triclinic Bi₁₂RhTa₂IO₂₈ (P1); HSE; cell volume: 657.8 Å³; number of atoms in the cell: 44
trigonal Cd₃SSeTe (P3m1); r²SCAN; unit-cell volume: 178.1 Å³; number of formula units Z: 1; volume per atom: 29.69 Å³
15R-ZnS (R3m); PBE+D4; unit cell volume (hexagonal axes): 586.6 Å³; number of formula units Z: 15
monoclinic AgZnInSe₃ (Cm); r²SCAN; cell volume (12 atoms): 314.2 Å³